Ag2GeTeS2 in Imm2, (010) surface, ending in Ag over S | r2SCAN+rVV10 | outward relaxation of surface Ag atoms relative to the slab center: -0.64 Å
half-Heusler TiCoSb(100) surface, terminated by a half layer of Co, with TiSb beneath | DFT-r2SCAN | outward relaxation of surface Co atoms relative to the slab center: -0.34 Å
BaZn(CO3)2 in R-3, (0001) surface, ending in half a plane of Zn over CO3 | DFT-r2SCAN | outward relaxation of surface Zn atoms relative to the slab center: -0.37 Å
Hf2S(0001) surface in P-3m1, terminated by a half layer of S, with Hf beneath | DFT-r2SCAN | outward relaxation of surface S atoms relative to the slab center: -0.07 Å
Ta5As4(310) surface in I4/m, terminated by As (out of TaAs), with Ta, As, Ta (out of TaAs) and Ta beneath | DFT-r2SCAN | outward relaxation of surface As atoms relative to the slab center: -0.10 Å
ScZr2Ru3 in P4/mmm, (103) surface, ending in ScZr2Ru3 over ScZr2Ru3 | DFT-r2SCAN | outward relaxation of surface Zr atoms relative to the slab center: 0.00 Å | outward relaxation of surface Ru atoms relative to the slab center: -0.16 Å | outward relaxation of surface Sc atoms relative to the slab center: -0.06 Å
Co2TiGe in Fm-3m, (100) surface, ending in half a plane of Co over TiGe | DFT-r2SCAN | outward relaxation of surface Co atoms relative to the slab center: -0.20 Å
triclinic RbNbO3(001) surface, terminated by a half layer of Rb, with Rb and O beneath | DFT-r2SCAN | outward relaxation of surface Rb atoms relative to the slab center: 0.00 Å
B2 TiRu(110) surface in Pm-3m, TiRu-terminated, with TiRu beneath | DFT-r2SCAN | outward relaxation of surface Ti atoms relative to the slab center: 0.01 Å | outward relaxation of surface Ru atoms relative to the slab center: -0.15 Å
Ba2ZnTeO6(100) surface in Fm-3m, terminated by a half layer of Ba, with O beneath | DFT-r2SCAN | outward relaxation of surface Ba atoms relative to the slab center: -0.20 Å
CaNbF6(100) surface in C2/m, F-terminated, with CaNbF4 beneath | DFT-r2SCAN | outward relaxation of surface F atoms relative to the slab center: -0.02 Å
YbRh2 in Fd-3m, (100) surface, ending in half a plane of Rh over Yb | DFT-r2SCAN | outward relaxation of surface Rh atoms relative to the slab center: -0.17 Å
ScFe6Ga6(011) surface in Immm, terminated by a half layer of Fe, with Ga beneath | DFT-r2SCAN | outward relaxation of surface Fe atoms relative to the slab center: -0.14 Å
Cs2NaCoF6 in C2/m, (100) surface, ending in Cs over F | r2SCAN+U | outward relaxation of surface Cs atoms relative to the slab center: -0.23 Å
C14H20CoCuN4O12(100) surface in P-1, O-terminated, with H and HO beneath | r2SCAN+rVV10 | outward relaxation of surface O atoms relative to the slab center: -0.30 Å
SrNi2P2 in I4/mmm, (001) surface, ending in half a plane of Sr over P | DFT-r2SCAN | outward relaxation of surface Sr atoms relative to the slab center: -0.36 Å